Simulation summary

r²SCAN+U predicts that Cr3NbP6O24 (#146) has a principal component of the electric field gradient at the niobium site of 1.15 ×10²¹ V/m², a quadrupole asymmetry parameter for niobium of 0.00, a Nb quadrupolar coupling magnitude of 8.88 MHz and a maximum niobium nuclear quadrupole resonance (NQR) frequency of 1.48 MHz.